DFT results

| Crystal | Symmetry | Case | Theory | Remark | Result |
|---|---|---|---|---|---|
| NbCoPt<sub>2</sub> | Pmmn, No. 59 | - | r²SCAN | - | stiffness matrix element C<sub>11</sub> 402 GPa; stiffness matrix element C<sub>12</sub> 120 GPa; stiffness matrix element C<sub>13</sub> 188 GPa; stiffness matrix element C<sub>22</sub> 459 GPa; stiffness matrix element C<sub>23</sub> 156 GPa; stiffness matrix element C<sub>33</sub> 395 GPa |
| C8H12ClN3O3S | P21 | - | r²SCAN+rVV10 | - | ⟨q<sub>Bader</sub>⟩(C) 0.67 e; ⟨q<sub>Bader</sub>⟩(H) 0.24 e; ⟨q<sub>Bader</sub>⟩(O) -1.17 e; ⟨q<sub>Bader</sub>⟩(N) -1.31 e; ⟨q<sub>Bader</sub>⟩(S) 0.00 e; ⟨q<sub>Bader</sub>⟩(Cl) -0.76 e |
| Zn2SnSiAs4 | I-4 | Sn on Zn's site, site 2a at 0 0 0, in the growth that favours it most | r²SCAN with HSE06 band edges | - | midgap formation energy 0.96 eV |
| CaFe<sub>4</sub>Sn<sub>6</sub> | I-42m, No. 121 | - | r²SCAN | - | maximum integrated spin magnetization within an atomic sphere 2.49 Bohr magnetons; energy of the lowest competing magnetic order relative to the lowest altermagnetic order -143 meV per magnetic atom |
| Mo<sub>2</sub>O<sub>2</sub>(PO<sub>4</sub>)(P<sub>2</sub>O<sub>7</sub>) | P2<sub>1</sub>/c, No. 14 | - | r²SCAN+U | - | energy above the ground-state hull 1 meV/atom; theoretical density 2.90 g/cm3 |
| Zr<sub>4</sub>CrZn<sub>3</sub> | P4/mmm, No. 123 | - | r²SCAN | - | bulk modulus 107 GPa |
| Ca<sub>2</sub>ZnN<sub>2</sub> | I4/mmm, No. 139 | antisite Zn on the N sublattice | HSE06 | further charges may be stable | (3+/+) thermodynamic transition level above the valence band edge 0.57 eV; (3+/+) thermodynamic transition level below the conduction band edge 1.08 eV; (+/0) thermodynamic transition level above the valence band edge 1.20 eV; (+/0) thermodynamic transition level below the conduction band edge 0.45 eV |
| CaCoNiGe<sub>2</sub> | I-4m2, No. 119 | - | PBEsol+DMFT | - | highest long-lived on-site d-electron moment in the paramagnetic (PM) phase 0.349 Bohr magnetons; maximum instantaneous local moment of a d shell 1.419 Bohr magnetons; quasiparticle mass enhancement 1/Z 1.436 |
| Bi<sub>4</sub>MgO<sub>8</sub> | P-1, No. 2 | (001) face, terminated by half a layer of Bi, with Bi and O beneath, from the bulk band edges | HSE06 | - | surface electron affinity χ 3.29 eV |
| Mg<sub>2</sub>ZnO<sub>3</sub> | Cmc2<sub>1</sub>, No. 36 | Li incorporated on the Zn sublattice | r²SCAN with HSE06 band edges | further charges may be stable | zero-phonon line for electron capture in charge state 0 2.79 eV; d<sub>FC</sub> (electron capture, initial charge state 0) 0.99 eV; mean phonon energy ħω for electron capture at q = 0 58 meV; Huang–Rhys factor (lower bound) for electron capture in the 0 charge state 17.2; classical ΔE<sub>b</sub> for nonradiative electron capture at charge 0 0.82 eV; photoluminescence peak energy for radiative recombination of a conduction-band electron with the defect in charge state 0 1.80 eV |
| ordered CaAuAs<sub>0.5</sub>P<sub>0.5</sub> | P-6m2, No. 187 | - | r²SCAN | - | plasma frequency 1.32 eV; RMS Fermi velocity 6.91 ×10⁵ m/s; electrical resistivity times electron MFP 209 ×10⁻¹⁶ Ω m²; ω<sub>p</sub>,min 0.41 eV; max. plasma freq. 1.59 eV; resistivity–mean free path product along the best axis 148 ×10⁻¹⁶ Ω m² |
| Sc4NiRh2 | R-3m | - | r²SCAN | - | interband ε<sub>2</sub> averaged over 800–2500 nm 31 |